First-principles data

Compound & Space group & Method & Result \\
\hline
Al5As2Sb3 & No. 44 & PBEsol & softest optical mode frequency at q = 0 (negative if unstable) 54.61 cm-1 \\
PbS2Te3Zn4 & No. 8 & PBEsol & theoretical minimum vertical band gap 1.495 eV \\